Calculated properties

DFT-r2SCAN gives intermetallic YScIrCu (F-43m) an unscreened free-carrier plasma energy ħω_p of 5.03 eV, a lowest plasmon energy of 12.70 eV, a plasmonic quality factor −ε_1/ε_2 at 633 nm of 0.04, a total solar absorptance of an opaque surface of 43 %, a luminous transmittance T_lum for a 10 nm thin film of 37 % and an average interband ε₂ between 800 and 2500 nm of 28.

DFT-r2SCAN predicts that intermetallic PdPtCuZn (F-43m) has an unscreened free-carrier plasma energy ħω_p of 5.95 eV, a plasmonic quality factor −ε_1/ε_2 at 633 nm of 0.39, a total solar absorptance of an opaque surface of 37 %, a luminous transmittance T_lum for a 10 nm thin film of 26 % and an average interband ε₂ between 800 and 2500 nm of 27.

DFT-r2SCAN gives intermetallic Mg₂Ag₂Ga (C2/m) an unscreened free-carrier plasma energy ħω_p of 5.89 eV, an unscreened plasma energy (minimum over polarisation directions) of 5.21 eV, a lowest plasmon energy of 10.74 eV, a plasmonic quality factor −ε_1/ε_2 at 633 nm of 0.63, a total solar absorptance of an opaque surface of 25 % and a luminous transmittance T_lum for a 10 nm thin film of 18 %.

DFT-r2SCAN predicts that intermetallic HfTaNb₁₄ (Cmmm) has an unscreened free-carrier plasma energy ħω_p of 6.59 eV, an unscreened plasma energy (minimum over polarisation directions) of 5.86 eV, a lowest plasmon energy of 10.82 eV, a plasmonic quality factor −ε_1/ε_2 at 633 nm of 0.29, a total solar absorptance of an opaque surface of 30 % and a luminous transmittance T_lum for a 10 nm thin film of 26 %.

DFT-r2SCAN gives intermetallic Fe₂MnGa (F-43m) an unscreened free-carrier plasma energy ħω_p of 5.64 eV, a lowest plasmon energy of 15.89 eV, a total solar absorptance of an opaque surface of 41 %, a luminous transmittance T_lum for a 10 nm thin film of 28 % and an average interband ε₂ between 800 and 2500 nm of 24.

DFT-r2SCAN predicts that Zr₆RhP₂ (zirconium rhodium phosphide) (P-62m) has an unscreened free-carrier plasma energy ħω_p of 3.27 eV, an unscreened plasma energy (minimum over polarisation directions) of 2.61 eV, a lowest plasmon energy of 17.79 eV, a plasmonic quality factor −ε_1/ε_2 at 633 nm of 0.08, a total solar absorptance of an opaque surface of 41 % and a luminous transmittance T_lum for a 10 nm thin film of 21 %.

DFT-r2SCAN gives Ta4CN (C2/m) an unscreened free-carrier plasma energy ħω_p of 5.58 eV, an unscreened plasma energy (minimum over polarisation directions) of 5.26 eV, a lowest plasmon energy of 22.44 eV, a total solar absorptance of an opaque surface of 43 %, a luminous transmittance T_lum for a 10 nm thin film of 24 % and a width of the energy range where the principal components of Re ε differ in sign of 0.00 eV.

DFT-r2SCAN gives TmPt2B (P6222) an unscreened free-carrier plasma energy ħω_p of 1.66 eV, an unscreened plasma energy (minimum over polarisation directions) of 1.33 eV, a lowest plasmon energy of 12.41 eV, a total solar absorptance of an opaque surface of 47 %, a luminous transmittance T_lum for a 10 nm thin film of 24 % and a width of the energy range where the principal components of Re ε differ in sign of 0.00 eV.